{"formula": "VMoO5", "sg": "P4/n", "case": "(201) surface, ending in O over O (out of VO2), VO (out of VO2) and O", "xc": "r2SCAN+rVV10", "outward relaxation of surface O atoms relative to the slab center [Å]": -0.20}
{"formula": "Ca3Ge2P4(010)", "sg": "P21/c, No. 14", "case": "terminated by Ca2P over P", "xc": "r²SCAN", "outward relaxation of surface P atoms relative to the slab center [Å]": 0.07}